Simulation summary

formula	symmetry	case	functional	remark	result
MgZn3Ga2	Immm	(121) surface, terminated by Zn over Zn and 2 Ga	r²SCAN	-	surface energy per unit area 0.66 J m⁻²
MnCuZnGa	Pmmm	-	r²SCAN	-	absorption cross section per particle volume (C_abs/V) for a small sphere immersed in water, 400 to 700 nm 13 μm²/μm³; absorption cross section per particle volume (C_abs/V) for a small sphere immersed in water, 700 to 1350 nm 3.6 μm²/μm³
half-Heusler LiAlGe	-	-	r²SCAN	-	isochoric specific heat capacity (298 K) 0.612 J g⁻¹ K⁻¹
Ca3Mg2Fe(CO3)6	P-1	temp. 600 K	r²SCAN+U	-	phonon frequency below which 50% of the heat is carried 74 1/cm; phonon frequency below which 90% of the heat is carried 198 1/cm
TiMnO3-II	-	under an applied pressure of 7.5 GPa	HSE	-	calculated energy band gap 3.00 eV
Co3Ni3Cu	R-3m	-	r²SCAN	-	average volume per atom 10.8 Å^3/atom
Ba2RuIr3O12	Cm	-	r²SCAN	-	volumetric mass density 7.49 g cm⁻³
BaMg2P2(0001) (P-3m1)/Bi2Se3O10(110) (C2/c)	-	-	r²SCAN+rVV10 with HSE06 band edges	-	VBO (BaMg2P2 − Bi2Se3O10) 3.01 eV
Ge3Si4C3	R3m	-	revTPSS	doubtful: it includes the strain energy of another functional's geometry	formation energy per atom 0.42 eV per atom
Ca3CoAl4O10	Pca21	-	r²SCAN+U	-	energy separation between the spin-up and spin-down valence band maxima 0.51 eV; opposite-spin CBM relative to the overall CBM 0.18 eV
Sr2NiPd4As3	P-4m2	-	r²SCAN	-	magnetic moment per atom 0.00 Bohr magnetons per atom
Pd6ZnAs	P4/mmm	-	r²SCAN	-	bare plasma frequency ωpl 3.90 eV; root-mean-square Fermi velocity 3.58 ×10⁵ m/s; resistivity–mean free path product (ρλ) 13.6 ×10⁻¹⁶ Ω m²; minimum unscreened plasma frequency 3.84 eV; largest principal value of ωp 4.01 eV; figure of merit ρλ along the optimal transport axis 12.8 ×10⁻¹⁶ Ω m²